compound, symmetry, method, result
CdBiSb, P1̄, r2SCAN+rVV10, interband contribution to ε2 at 0.5 eV 36; interband contribution to ε2 at 0.75 eV 49; interband contribution to ε2 at 1 eV 41; interband contribution to ε2 at 1.25 eV 37; interband contribution to ε2 at 1.5 eV 36; interband contribution to ε2 at 2 eV 31
FeCuSb2, P-3m1, r2SCAN meta-GGA, interband contribution to ε2 at 3 eV 13; interband contribution to ε2 at 5 eV 7.4
BaCuMgTe3, Cmcm, r2SCAN+rVV10, interband contribution to ε2 at 3 eV 1.8; interband contribution to ε2 at 5 eV 10
CaAg₃Sb₂, Immm, r2SCAN meta-GGA, interband contribution to ε2 at 0.5 eV 12; interband contribution to ε2 at 0.75 eV 12; interband contribution to ε2 at 1 eV 14; interband contribution to ε2 at 1.25 eV 13; interband contribution to ε2 at 1.5 eV 13; interband contribution to ε2 at 2 eV 26
Sc₄Rh₂PdSn, R3̄m, r2SCAN meta-GGA, interband contribution to ε2 at 3 eV 11; interband contribution to ε2 at 5 eV 12
PtZnSn, F4̄3m, r2SCAN meta-GGA, interband contribution to ε2 at 3 eV 6.3; interband contribution to ε2 at 5 eV 3.8
LaCu₂GaAl, I4̄m2, r2SCAN meta-GGA, interband contribution to ε2 at 3 eV 9.5; interband contribution to ε2 at 5 eV 7.7
CaRh2PdB, P4/mmm, r2SCAN meta-GGA, interband contribution to ε2 at 0.5 eV 22; interband contribution to ε2 at 0.75 eV 16; interband contribution to ε2 at 1 eV 15; interband contribution to ε2 at 1.25 eV 22; interband contribution to ε2 at 1.5 eV 30; interband contribution to ε2 at 2 eV 25
CaLaPd₅Si₂, P4/mmm, r2SCAN meta-GGA, interband contribution to ε2 at 0.5 eV 45; interband contribution to ε2 at 0.75 eV 35; interband contribution to ε2 at 1 eV 33; interband contribution to ε2 at 1.25 eV 20; interband contribution to ε2 at 1.5 eV 26; interband contribution to ε2 at 2 eV 18
La₄PdTe₃, Cmmm, r2SCAN+rVV10, interband contribution to ε2 at 3 eV 5.8; interband contribution to ε2 at 5 eV 8.9
TiFe₆Ge₆, P6/mmm, r2SCAN meta-GGA, interband contribution to ε2 at 3 eV 18; interband contribution to ε2 at 5 eV 13
SrCaAu₂, P4/mmm, r2SCAN meta-GGA, interband contribution to ε2 at 3 eV 9.7; interband contribution to ε2 at 5 eV 5.1
Ti₃TaCo₄, R3̄m, r2SCAN meta-GGA, interband contribution to ε2 at 3 eV 27; interband contribution to ε2 at 5 eV 11
ScHfNb, P4/nmm, r2SCAN meta-GGA, interband contribution to ε2 at 3 eV 13; interband contribution to ε2 at 5 eV 11
PdIn, Cmcm, r2SCAN meta-GGA, interband contribution to ε2 at 3 eV 7.5; interband contribution to ε2 at 5 eV 7.0
Cu2ZnGa, Fm-3m, r2SCAN meta-GGA, interband contribution to ε2 at 0.5 eV 10; interband contribution to ε2 at 0.75 eV 7.2; interband contribution to ε2 at 1 eV 1.5; interband contribution to ε2 at 1.25 eV 0.95; interband contribution to ε2 at 1.5 eV 3.1; interband contribution to ε2 at 2 eV 28
Zr₅S₈, R3̄m, r2SCAN meta-GGA, interband contribution to ε2 at 3 eV 6.2; interband contribution to ε2 at 5 eV 6.8
Zr₇Co₂Pd₂, Imm2, r2SCAN meta-GGA, interband contribution to ε2 at 3 eV 16; interband contribution to ε2 at 5 eV 9.6
Ta₂C (ditantalum carbide), Pnma, r2SCAN meta-GGA, interband contribution to ε2 at 0.5 eV 44; interband contribution to ε2 at 0.75 eV 38; interband contribution to ε2 at 1 eV 33; interband contribution to ε2 at 1.25 eV 31; interband contribution to ε2 at 1.5 eV 27; interband contribution to ε2 at 2 eV 23
Mg₆PtBi₂, P6̄2m, r2SCAN meta-GGA, interband contribution to ε2 at 0.5 eV 12; interband contribution to ε2 at 0.75 eV 13; interband contribution to ε2 at 1 eV 17; interband contribution to ε2 at 1.25 eV 20; interband contribution to ε2 at 1.5 eV 17; interband contribution to ε2 at 2 eV 24
Sc6C2SeS3, C2/m, r2SCAN meta-GGA, interband contribution to ε2 at 0.5 eV 13; interband contribution to ε2 at 0.75 eV 9.0; interband contribution to ε2 at 1 eV 11; interband contribution to ε2 at 1.25 eV 5.0; interband contribution to ε2 at 1.5 eV 3.1; interband contribution to ε2 at 2 eV 3.0
PdPt3Te8, C2/m, r2SCAN+rVV10, interband contribution to ε2 at 0.5 eV 58; interband contribution to ε2 at 0.75 eV 46; interband contribution to ε2 at 1 eV 42; interband contribution to ε2 at 1.25 eV 38; interband contribution to ε2 at 1.5 eV 35; interband contribution to ε2 at 2 eV 29
Zr₆Rh₅Au, Immm, r2SCAN meta-GGA, interband contribution to ε2 at 3 eV 11; interband contribution to ε2 at 5 eV 11
V2RhIr, Amm2, r2SCAN meta-GGA, interband contribution to ε2 at 3 eV 36; interband contribution to ε2 at 5 eV 12
YScNiRh, F-43m, r2SCAN meta-GGA, interband contribution to ε2 at 3 eV 10; interband contribution to ε2 at 5 eV 7.9
ScMg3, Pm-3m, r2SCAN meta-GGA, interband contribution to ε2 at 0.5 eV 64; interband contribution to ε2 at 0.75 eV 58; interband contribution to ε2 at 1 eV 44; interband contribution to ε2 at 1.25 eV 26; interband contribution to ε2 at 1.5 eV 15; interband contribution to ε2 at 2 eV 11
Hf₂RhGe₂, C2/m, r2SCAN meta-GGA, interband contribution to ε2 at 3 eV 13; interband contribution to ε2 at 5 eV 10
PrRhIn, P-62m, r2SCAN meta-GGA, interband contribution to ε2 at 0.5 eV 96; interband contribution to ε2 at 0.75 eV 57; interband contribution to ε2 at 1 eV 32; interband contribution to ε2 at 1.25 eV 27; interband contribution to ε2 at 1.5 eV 19; interband contribution to ε2 at 2 eV 17
TaVMn₂, P4/mmm, r2SCAN meta-GGA, interband contribution to ε2 at 0.5 eV 12; interband contribution to ε2 at 0.75 eV 13; interband contribution to ε2 at 1 eV 19; interband contribution to ε2 at 1.25 eV 33; interband contribution to ε2 at 1.5 eV 43; interband contribution to ε2 at 2 eV 41
Ba₃Au₄Bi₂, C2/m, r2SCAN+rVV10, interband contribution to ε2 at 0.5 eV 22; interband contribution to ε2 at 0.75 eV 14; interband contribution to ε2 at 1 eV 10; interband contribution to ε2 at 1.25 eV 9.6; interband contribution to ε2 at 1.5 eV 11; interband contribution to ε2 at 2 eV 16
Nb₂CS MAX phase, -, r2SCAN meta-GGA, interband contribution to ε2 at 0.5 eV 52; interband contribution to ε2 at 0.75 eV 48; interband contribution to ε2 at 1 eV 49; interband contribution to ε2 at 1.25 eV 52; interband contribution to ε2 at 1.5 eV 33; interband contribution to ε2 at 2 eV 15
Sc₄IrAl₁₂, Im3̄m, r2SCAN meta-GGA, interband contribution to ε2 at 0.5 eV 81; interband contribution to ε2 at 0.75 eV 49; interband contribution to ε2 at 1 eV 46; interband contribution to ε2 at 1.25 eV 37; interband contribution to ε2 at 1.5 eV 27; interband contribution to ε2 at 2 eV 27